DFT results

We ran HSE06+BSE on rhombohedral TiHfMg2O6 (No. 146) and found that its exciton binding energy (lowest direct state) is 1.184 eV, its lowest bright exciton energy is 4.430 eV and its n(589 nm) with excitonic effects is 2.183. We ran DFT-r2SCAN on tetragonal PdRhLaSbAs (No. 129) and found that its real part ε1 of the complex permittivity for 633 nm light is 2.0 and its imaginary part of the dielectric function at 633 nm is 11. When hexagonal AlFeTb3S7 (No. 173) is calculated with r2SCAN shifted to the HSE06 gap, the n(0) is 2.40, the high-frequency dielectric constant is 5.74, the n(589 nm) is 2.49, the long-wavelength refractive-index anisotropy is 0.039, the Δn(589 nm) is 0.058 and the direct absorption edge (α = 1 μm⁻¹) is 2.85 eV. When a pair made of a H interstitial and Hf replacing Ge in alpha-quartz germania is calculated with DFT-HSE06 (remark: shallow levels aren't counted), the max. stable charge state is 1 e.